When triclinic Sn2Hf2SeS7 in P1 is calculated with PBEsol, the unit-cell volume is 242.6 Å³, the number of formula units Z is 1 and the volume per atom is 20.21 Å³.
When triclinic C8H7BrO2 in P-1 is calculated with rVV10 (remark: doubtful: the cell isn't fully relaxed), the unit-cell volume is 374.2 Å³ and the number of atoms in the cell is 36.
When cubic potassium tantalum oxide is calculated with PBEsol, the unit-cell volume (5 atoms) is 63.30 Å³.
We ran r2SCAN on tetragonal bromine pentafluoride in I4 and found that its unit-cell volume is 181.1 Å³, its number of atoms in the cell is 12 and its volume per atom is 15.09 Å³.
When orthorhombic CoTaB2 in Pnma is calculated with r2SCAN, the unit-cell volume is 150.2 Å³ and the number of formula units Z is 4.
When trigonal Sn2S3Se in P3m1 is calculated with rev-vdW-DF2, the unit-cell volume (12 atoms) is 286.3 Å³.
When CdCl2-type iron(II) chloride is calculated with PBEsol, the unit-cell volume (hexagonal axes) is 189.9 Å³ and the number of atoms in the cell is 9.
We ran PET-OMat-S (machine-learned potential) on PdCrO2 in C2/m (remark: doubtful: it relaxed to a cell whose proportions differ from the given one's by over 8%) and found that its unit-cell volume is 94.87 Å³ and its number of atoms in the cell is 8.
When monoclinic Al2Ga2AsP2Sb in Pm is calculated with PET-MAD-S 1.6 (machine-learned potential), the unit-cell volume is 184.8 Å³ and the number of formula units Z is 1.
We ran vdW-DF-cx on Sr2SI2 in R-3m and found that its unit-cell volume (hexagonal axes, 15 atoms) is 545.0 Å³ and its volume per atom is 36.34 Å³.
We ran r2SCAN on orthorhombic MnSc2S in Cmcm and found that its unit-cell volume (16 atoms) is 283.4 Å³.
When trigonal CdMgSTe in P3m1 is calculated with PBEsol, the unit-cell volume is 114.2 Å³, the number of formula units Z is 1 and the volume per atom is 28.54 Å³.
We ran r2SCAN+U+rVV10 on Rb2LiWCl6 in P4/mmm and found that its unit-cell volume is 258.1 Å³, its number of formula units Z is 1 and its volume per atom is 25.81 Å³.
We ran r2SCAN on PbLa2O5 in Pnma and found that its unit-cell volume (Z = 4) is 546.2 Å³.
We ran r2SCAN on rhombohedral SnAl2SrO6 in R32 and found that its unit-cell volume (hexagonal axes) is 312.2 Å³ and its number of atoms in the cell is 30.
When hexagonal GaLuO3 in P6_3/mmc is calculated with SevenNet-0 (machine-learned potential), the unit-cell volume is 121.2 Å³ and the number of formula units Z is 2.
When B2 RuSc in Pm-3m is calculated with PBE, the unit-cell volume (Z = 1) is 33.10 Å³.
When cubic BiAgCaSr in F-43m is calculated with LDA, the unit-cell volume (16 atoms) is 442.1 Å³.
We ran HSE06 on tetragonal Cd4CsP2As in P4/mmm and found that its unit-cell volume (Z = 1) is 218.4 Å³.
We ran PBEsol on rhombohedral PbCs2Cl3I3 in R3m and found that its unit-cell volume (hexagonal axes, Z = 3) is 1054 Å³.
We ran r2SCAN on monoclinic Ta2SeS2 in P2_1/m and found that its unit-cell volume is 189.2 Å³ and its number of atoms in the cell is 10.
We ran PET-OMat-S (machine-learned potential) on orthorhombic Ti3TaSi2 in Fmm2 and found that its unit-cell volume (Z = 4) is 377.3 Å³.
When tetragonal Li3Ag5 in P4/mmm is calculated with r2SCAN, the unit-cell volume (8 atoms) is 140.6 Å³.
We ran MACE-MPA-0 (machine-learned potential) on WMoGe2Si2 in P4mm and found that its unit-cell volume is 86.67 Å³, its number of formula units Z is 1 and its volume per atom is 14.44 Å³.